Simulation summary

sodium bismuthate (Cmcm) / r²SCAN (remark: no self-trapped carrier was found) / self-trapping energy of the electron polaron: 0.00 eV
Sc3B2 (P-6m2) / r²SCAN / formation enthalpy: -0.52 eV atom⁻¹